DFT results

Crystal, Symmetry, Theory, Reflectivity at 450 nm [%], Reflectivity at 550 nm [%], Reflectivity at 633 nm [%], Reflectivity at 650 nm [%]
BaNiZn₄, #71, r2SCAN, 52, 56, 60, 60